First-principles data

| Crystal | Space group | Case | Functional | Remark | Result |
|---|---|---|---|---|---|
| Ir6WNb | P-6m2 | - | DFT (r2SCAN) | - | interband ε2 (3 eV) 36; interband ε2 (5 eV) 15 |
| Al4CdAs4Se | R3m | Al-site Mg, 3a (0, 0, 0.59), allowed μ_i giving the lowest defect ΔH_f | r2SCAN with HSE06 band edges | further charges may be stable | formation energy with Fermi level at valence band top (charge 0) 1.32 eV; formation energy with Fermi level at valence band top (charge -1) 1.55 eV |
| Sc2SeSF2 | P21/m | periodic 4/4 multilayer | hybrid DFT (HSE06) | - | mean distance from S to its 13 nearest neighbours 2.920 Å; mean distance from Se to its 13 nearest neighbours 2.973 Å |
| CeAg2NaBr6 | R3 | - | hybrid DFT (HSE06) | - | sizes of the largest moments within atomic spheres (Ce) 0.99 μB |
| Pd7Y3Ge2 | I4/mmm | - | DFT (r2SCAN) | - | colour CIELAB (L*) 79; colour CIELAB (a*) -3; colour CIELAB (b*) 7; colour CIELAB (C*) 7 |
| Ga2Se2S | Cc | - | DFT (r2SCAN) | - | volume 24.4 Å³/atom |
| LaPtCuGa2 | P4/nmm | - | DFT (r2SCAN) | - | interband ε2 (3 eV) 8.3; interband ε2 (5 eV) 9.2 |
| K2RbCsOI2 | I4mm | - | r2SCAN+rVV10 | - | mean Bader basin volume (Cs) 39.5 Å³; mean Bader basin volume (Rb) 31.2 Å³; mean Bader basin volume (K) 21.5 Å³; mean Bader basin volume (O) 21.2 Å³; mean Bader basin volume (I) 59.5 Å³ |
| CoSbSe | P213 | carriers: both | hybrid DFT (HSE06) | - | least vertical distance from the electrons' band to the next, near its edge, in HSE06, up to 5 eV 0.00 eV; hole mass in HSE06, in the lightest direction 0.36 mₑ; hole mass in HSE06, in the heaviest direction 0.36 mₑ; assured density-of-states mass of the holes in HSE06 1.26 mₑ; complexity factor of the holes in HSE06 6.5; assured complexity factor of the holes in HSE06 6.5 |
| CdBeGe2P4 | I-4 | - | TM | - | volume 19.5 Å³/atom |
| BiPb2CsSe2S2 | R-3m | - | r2SCAN+rVV10 | - | formation energy -0.80 eV/atom |
| BaCuRuF7 | Cc | - | DFT (r2SCAN) | - | field gradient Vzz (Ba) -7.25 ×10²¹ V/m²; field gradient's asymmetry (Ba) 0.28; quadrupole coupling size (Ba) 41.4 MHz; highest NQR line (Ba) 20.9 MHz; field gradient Vzz (Cu) 20.1 ×10²¹ V/m²; field gradient's asymmetry (Cu) 0.94 |
| Ta2B | I4/mcm | - | DFT (r2SCAN) | - | density of states within about 0.2 eV of the Fermi level 0.437 states/eV per atom |
| Ta2HgO6 | Imm2 | - | DFT (PBEsol) | without LO-TO splitting | highest zone-center phonon 919 cm-1 |
| USc2Ra3O9 | P-3m1 | - | r2SCAN shifted to the HSE06 gap | - | refractive index at 589 nm (across c) 2.09; refractive index at 589 nm (along c) 2.08 |
| film of cubic sodium fluoride (100) on tetragonal Ca4As2O(001) | - | - | r2SCAN+rVV10 with HSE06 band edges | - | valence offset (film less substrate) -5.82 eV; conduction offset (film less substrate) 1.15 eV |
| TiCa3Sr3S8 | R-3m | - | r2SCAN+rVV10 | - | calculated least direct gap 1.75 eV |
| Cu4Co2La3 | C2/m | - | DFT (r2SCAN) | - | electrons per atom (filled shells, Cu 3d) 9.7; band centre from the Fermi level (filled shells, Cu 3d) -3.25 eV |
| CaY3Al8 | R3m | - | DFT (r2SCAN) | - | bulk modulus 79 GPa |
| ZnPd8Ni2 | C2/m | - | DFT (r2SCAN) | - | magnetisation 0.29 T; spin polarisation at Fermi level -62 % |
| Sn2ZrS4Se2 | P3m1 | pressure: 3 GPa | r2SCAN+D3(BJ) | - | lowest optical phonon at the zone centre (negative if imaginary) 30.98 cm⁻¹ |
| MgMn2N2 | C2/m | - | DFT (r2SCAN) | - | volume 10.5 Å³/atom |
| WBaTeO5F2 | P21/c | F-site S, lattice site 4e (0.0, 0.67, 0.97), growth environment where the defect forms most readily | r2SCAN with HSE06 band edges | further charges may be stable | formation energy with Fermi level in mid gap 3.64 eV |
| Al3Fe3Nb2 | R-3m | - | DFT (r2SCAN) | - | mean energy of a set of vacancies 2.26 eV |
| NpCuBaSe3 | P21/m | - | r2SCAN+rVV10 | - | effective density of valence states at 300 K 2.7e+19 per cm³; distance to the next valence band of its spin 0.00 eV; distance to the valence top of the other spin 1.05 eV |
| Pb3La5C | P63/mcm | - | DFT (r2SCAN) | the magnetic order is undecided | largest atomic moment 0.13 μB; magnetisation 0.05 T; size of the spin polarisation at Fermi level 46 % |
| LaNi4Al | P-6m2 | - | DFT (r2SCAN) | - | volume 14.7 Å³/atom |
| TiZrCS | P-6m2 | - | DFT (r2SCAN) | - | mean Bader basin volume (Zr) 12.4 Å³; mean Bader basin volume (Ti) 9.0 Å³; mean Bader basin volume (C) 14.3 Å³; mean Bader basin volume (S) 20.3 Å³ |
| Rb2NaRhH6 | P-3m1 | at 300 K | DFT (r2SCAN) | - | median free path (heat carriers) 18 nm; median speed (heat carriers) 1.9 km/s; median lifetime (heat carriers) 10 ps |
| In0.25Al0.75As0.375P0.625/gallium arsenide heterojunction grown on GaAs(001) | - | - | HSE06 + SOC | - | hole barrier from the first layer into the second -0.661 eV; calculated first layer's gap 1.984 eV; calculated second layer's gap 1.304 eV |
| PbSnBeMgAs4 | C2 | atomic ordering with C2 symmetry | DFT (PBEsol) | - | volume 25.2 Å³/atom |
| VRb2OF5 | I4mm | - | DFT (r2SCAN) | - | shear modulus 8.1 GPa; Young's modulus 21.4 GPa; Poisson ratio 0.32; density 3.56 g/cm³; hydrostatic bulk modulus 20.0 GPa; universal anisotropy index 0.06 |